Computed values

Calculations on Mg2P2Se6 [C2/m] (at 300 K) with r2SCAN+rVV10 yield a lattice thermal conductivity of 5.3 W/m-K, an isotopically pure κph of 5.4 W/m-K, a lattice contribution to the thermal conductivity with 100 nm grains of 3.1 W/m-K, a lattice component of thermal diffusivity of 3.4 mm²/s, a CV per unit volume of 1.55 MJ/(m³ K) and a heat-capacity-weighted anharmonic linewidth (% of frequency) of 1.6.
Calculations on MgSb2F12 [C2] with r2SCAN+rVV10 yield a distance to the convex hull of 9 meV/atom, an energy of cohesion of 3.99 eV/atom, a ρ of 4.36 g/cm3 and a ΔEf with SOC of -2.776 eV/atom.
Calculations on the Cd_Ag defect (14-fold site) in Ca2ScAg3 [P4/mmm] (1 in 12) with DFT (LDA) (remark: doubtful: it includes the strain energy of another functional's geometry) yield a substitution energy E_sub of 0.02 eV.
With PBEsol + spin-orbit coupling, we obtain for TaNb2Sn [P42/mmc] a plasma energy ħω_p along a of 3.2 eV and a plasma frequency ωp along c of 3.3 eV.
With r2SCAN+D3(BJ)-ATM, we obtain for Ca4P2ClI [R-3m] a static k value of 11.8.
Calculations on Zr6FeAl2 in contact with Si (110) with r2SCAN with HSE06 band edges (remark: this method failed its lab check) yield a φBn of 0.30 eV and a φBp of 0.82 eV.
Calculations on Ca3Fe2Ge7 [Cmmm] with DFT-r2SCAN yield a magnetic moment of 0.00 μ_B/atom.
With r2SCAN+rVV10, we obtain for MgGe2Se5 [P-1] a volume of 25.7 Å3/atom.
With DFT (LDA), we obtain for Pb3CdSnTe5 [R-3m] (R3m order with 14% unlike pairs) a calculated bandgap of 0.29 eV.
Calculations on the Vac_Ti defect in Ba2TiS4 [P21/m] with r2SCAN+rVV10 with HSE06 band edges yield a FWHM at 300 K of the luminescence from electron capture by a centre of charge -1 of 0.58 eV.
With DFT-r2SCAN, we obtain for YMgNi [Pmma] a width of the photon-energy range with hyperbolic dispersion of 0.00 eV and an average interband contribution to Im(ε) in the 800–2500 nm range of 44.
Calculations on Be6Al4Si8C11N4 [P3m1] with HSEsol yield a calculated bandgap of 2.10 eV.
Calculations on AgPSe2 [P212121] with r2SCAN+rVV10 yield a NN P–Se separation of 2.26 Å and a NN Ag–Se separation of 2.56 Å.
With DFT-r2SCAN, we obtain for GdPuMn2As2O2 [P4mm] a real permittivity ε′ at 633 nm of 13 and an imaginary relative permittivity (2nk) at 633 nm of 5.7.
Calculations on BaHfP2 [C2/m] with MS0 yield a calculated bandgap of 0.00 eV.
Calculations on mobile electrons in LiInP2O7 [P21] with HSE06 + spin-orbit coupling yield a max. power factor/τ (T = 300 K) of 3.0 ×10¹⁰ W/(m K² s), a max. power factor/τ (T = 600 K) of 8.4 ×10¹⁰ W/(m K² s) and a max. power factor/τ (T = 900 K) of 15 ×10¹⁰ W/(m K² s).
With DFT (LDA), we obtain for YSe [P63mc] (remark: doubtful: it includes the strain energy of another functional's geometry) an energy relative to the rock-salt phase of 618.3 meV/atom.
With DFT-r2SCAN, we obtain for Y2MgRh5Ge2 [P4/mbm] a real permittivity ε′ at 633 nm of -3.1 and an imaginary relative permittivity (2nk) at 633 nm of 17.
With r2SCAN+U, we obtain for FeAsO4 [P-1] an electron effective mass at 15° from the normal to the ac plane of 14 m₀ and an electron effective mass at 5° from the normal to the ab plane of 32 m₀.
Calculations on AgInTeS4 [Imma] with DFT-r2SCAN (remark: has imaginary modes) yield a wavenumber of the most imaginary phonon mode of -114 1/cm and a max. phonon frequency of 321 1/cm.
Calculations on YAgTe2 [P-421m] (at 300 K) with r2SCAN+rVV10 yield a frequency below which phonons contribute 50% of κL in 100 nm grains of 36 1/cm and a frequency below which phonons contribute 90% of κL in 100 nm grains of 149 1/cm.
Calculations on Sr4AmTi5O15 [C2/m] with r2SCAN+U yield a volume of 12.0 Å3/atom.
Calculations on F-43m YNiBi(110) on Cc Cu2GeSe3(010) with r2SCAN+rVV10 with HSE06 band edges yield a valence-band edge of YNiBi above that of Cu2GeSe3 of 0.61 eV and a conduction-band edge of YNiBi above that of Cu2GeSe3 of 0.34 eV.
Calculations on Fe2CoRh [P4/mmm] with r2SCAN + spin-orbit coupling yield an orbital moment μL of Co for spins parallel to the c axis of 0.057 μ_B and a Co orbital magnetic moment (spin quantization axis along a) of 0.057 μ_B.
Calculations on zinc-blende GaN [F-43m] (-2.4% uniaxial strain along [110], other dimensions held) with MACE-MPA-0 (machine-learned potential) yield an energy difference ΔE with respect to the unstrained lattice of 6.811 meV/atom and a uniaxial stress (+ tensile, − compressive) of -7.872 GPa.
Calculations on titanite (CaTiSiO5) [C2/c] (on the r2SCAN structure) with RPA (remark: Reuss's bound; only a stand-in for this quantity) yield a bulk modulus B0 of 128 GPa. When it is measured, the bulk modulus is 131.4 GPa (titanite structure, A2/a, isothermal, high-pressure phase, fit to data above 3.6 GPa, K' fixed at 4, high-pressure X-ray diffraction).
Calculations on Cu2CdSiSe4 [I-42m] with HSE06 + spin-orbit coupling yield an intrinsic Seebeck coefficient along the a axis at 900 K of -533 uV/K and a Seebeck coefficient Sc of the undoped material at 900 K of -529 uV/K.
Calculations on (HNO3)(XeF2) [Pnma] with r2SCAN+rVV10 yield a max. phonon frequency of 3312 1/cm, a mean vibrational frequency of 587 1/cm, a Debye temperature from the mean lattice vibrational frequency of 1126 K, a largest frequency gap in the phonon band structure of 1541 1/cm, a vibrational energy at 0 K of 109.1 meV/atom and a specific heat cv at 298 K of 0.565 J/(g K).
Calculations on C5H16CdCl2O9P2 [P-1] with r2SCAN+rVV10 yield a bulk modulus B0 of 15 GPa.
With DFT-r2SCAN, we obtain for YInTeO6 [P-31c] (remark: without LO-TO splitting) a highest optical phonon frequency at Γ of 722 1/cm.
With DFT-r2SCAN, we obtain for Mg4Ga2Bi [I-4m2] an ε2 at 3 eV excluding the intraband (Drude) term of 16 and an ε2 at 5 eV excluding the intraband (Drude) term of 3.5.
With r2SCAN + spin-orbit coupling, we obtain for Si7C [P-43m] (remark: The undoped crystal's own electrons and holes change the coefficient by 10 μV/K or more up to 10²⁰ per cm³ at 300 K, up to 10²⁰ at 600 K and up to 10²⁰ at 900 K, and the second set's often at heavier doping and lower temperature too. Those values hang on the overlap, and on giving electrons and holes the same relaxation time. r2SCAN can close a real gap. HSE06 gives these bands a gap of 0.20 eV) a Seebeck coefficient at zero doping and T = 300 K of 39 uV/K, a Seebeck coefficient at zero doping and T = 600 K of 50 uV/K and a Seebeck coefficient at zero doping and T = 900 K of 53 uV/K.